DFT results

benitoite-type BaO<sub>9</sub>Si<sub>4</sub>, (11-22)-oriented surface, O-terminated, with 2 O, SiO, O, O and Si beneath by r2SCAN => vertical relaxation of surface oxygen (negative towards the centre of the slab) -0.91 angstrom
AgNb<sub>2</sub>PS<sub>10</sub> (C2/c) by r2SCAN+rVV10 => C11 30.7 GPa, C12 15.9 GPa, C13 18.3 GPa, C22 32.5 GPa, C23 12.6 GPa, C33 108 GPa
FeSiB (Cmcm), (151) surface by r2SCAN => work function Φ 4.73 eV
GePd<sub>5</sub> (C2/m) by r2SCAN => Pd 4d PDOS at E<sub>F</sub> (states/eV/Pd atom) 0.49, Ge 4s PDOS at E<sub>F</sub> (states/eV/Ge atom) 0.14, Ge 4p PDOS at E<sub>F</sub> (states/eV/Ge atom) 0.28
double perovskite AlCa<sub>2</sub>NbO<sub>6</sub> by r2SCAN => directionally averaged linear thermal expansion coefficient α<sub>L</sub> at 1000 K 10.5 ppm/K, directionally averaged linear thermal expansion coefficient α<sub>L</sub> at 1300 K 10.6 ppm/K
AlCo<sub>2</sub>Ge (Fm-3m) by r2SCAN+rVV10 => density of electronic states g(E) within roughly 0.4 eV on either side of the Fermi level 0.303 states/eV per atom, spin polarization near E<sub>F</sub> 39.00 %, maximum local spin moment 0.794 Bohr magnetons
Cd<sub>2</sub>Hg<sub>2</sub>MgSe<sub>5</sub> (I-4m2), hole transport by HSE06 with spin–orbit coupling => maximum PF/τ at 300 K 5.7 ×10¹⁰ W/(m K² s), maximum PF/τ at 600 K 16 ×10¹⁰ W/(m K² s), maximum PF/τ at 900 K 27 ×10¹⁰ W/(m K² s)
Ca6SnO8 (Fm-3m), Sn on Ca's site by r2SCAN with HSE06 band edges (remark: further charges may be stable) => ZPL position for hole capture by a center of charge 0 3.03 eV, lattice relaxation energy for hole capture by the 0 charge state 1.13 eV, avg. phonon energy (h⁺ capture at q = 0) 53 meV, S (Huang–Rhys, lower bound) for h⁺ capture at q = 0 21.1, classical hole capture barrier from the configuration coordinate diagram (initial charge 0) 0.80 eV, PL band maximum ħω_max for radiative capture of a VBM hole in charge state 0 1.90 eV